We ran PET-MAD-S 1.6 (machine-learned potential) on B2 WMo in Pm-3m and found that its volume of the conventional unit cell is 31.81 Å³ and its number of atoms in the cell is 2.
When KBiPb in Imma is calculated with r²SCAN, the unit cell volume (Z = 4) is 431.1 Å³.
When Ni2SiO4 spinel is calculated with r²SCAN, the cell volume V (56 atoms) is 520.2 Å³.
When Na2MnSn2S6 in C2/m is calculated with r²SCAN, the unit cell volume (Z = 2) is 487.3 Å³.
We ran GGA-PBE on diamond-cubic Ge in Fd-3m and found that its unit cell volume (8 atoms) is 191.7 Å³.
We ran HSE on Ge2Ta2O7 in Cmc21 and found that its cell volume (Z = 4) is 584.3 Å³.
We ran MS1 on Rb2NiBr5 in I4mm and found that its unit-cell volume (16 atoms) is 578.9 Å³.
We ran r²SCAN on Fr2Na3I2Br3 in C2/m and found that its volume of the unit cell is 792.7 Å³ and its number of formula units Z is 2.
When Zr2Nb4Mo2Si3Ge in C2 is calculated with GGA-PBEsol, the conventional cell volume is 392.2 Å³ and the number of atoms in the cell is 24.
We ran GGA-PBE on EuGe2-type SrGe2 and found that its unit-cell volume is 78.00 Å³ and its number of atoms in the cell is 3.
We ran r²SCAN on AgScSn2S6 in C2/m and found that its unit cell volume is 448.8 Å³ and its number of formula units Z is 2.
We ran PET-MAD-S 1.6 (machine-learned potential) on Al5N3P2 in R3m and found that its volume of the unit cell (hexagonal axes) is 414.6 Å³ and its number of formula units Z is 3.
When cubic perovskite CsGeBr3 is calculated with GGA-PBE, the unit cell volume is 177.5 Å³ and the number of atoms in the cell is 5.
We ran GGA-PBEsol on MgCdGa4O8 in R3m and found that its conventional cell volume (hexagonal axes, 42 atoms) is 459.0 Å³ and its volume per atom is 10.93 Å³.
When CrMo2Fe6Si3 in Immm is calculated with r²SCAN (remark: doubtful: it relaxed to a cell whose proportions differ from the given one's by over 8%), the cell volume V is 282.2 Å³ and the number of atoms in the cell is 24.
We ran optB88-vdW on Sn5S3Se7 in P3m1 and found that its unit-cell volume (15 atoms) is 394.0 Å³.
We ran r²SCAN on BaZn in Pm-3m and found that its unit cell volume (2 atoms) is 67.93 Å³.
When CdZnAl4O8 in F-43m is calculated with vdW-DF-cx, the unit cell volume is 572.2 Å³ and the number of formula units Z is 4.
We ran HSE06+D3 on Se2O in C2 (remark: doubtful: it relaxed to a cell whose proportions differ from the given one's by over 8%) and found that its unit cell volume (6 atoms) is 132.9 Å³.
When La5LuO9 in P3m1 is calculated with GGA-PBE, the volume of the conventional unit cell (15 atoms) is 240.4 Å³.
We ran GGA-PBEsol on Na2Al4O7 in P-1 and found that its unit cell volume is 268.1 Å³, its number of atoms in the cell is 26 and its volume per atom is 10.31 Å³.
We ran r²SCAN on PbVO3Cl in Pnma and found that its unit cell volume (Z = 4) is 385.9 Å³.
When BaPd4Al8 in I4/mmm is calculated with r²SCAN, the unit-cell volume (26 atoms) is 441.7 Å³ and the volume per atom is 16.99 Å³.
We ran PET-OMat-S (machine-learned potential) on SnO2 in P42/nmc and found that its volume of the unit cell is 71.55 Å³, its number of formula units Z is 2 and its volume per atom is 11.92 Å³.